DFT results

Crystal & Symmetry & Method & Highest phonon frequency [cm-1] & Highest longitudinal phonon frequency at gamma [cm-1] & Mean phonon frequency [cm-1] & Debye temperature of the mean phonon frequency [K] & Widest phonon gap [cm-1] & Zero point energy [meV/atom] \\
\hline
monoclinic Rb$_{2}$Ni$_{2}$TeO$_{6}$ & C2/m & r²SCAN+U & 657 & 657 & 321 & 615 & 34 & 59.6 \\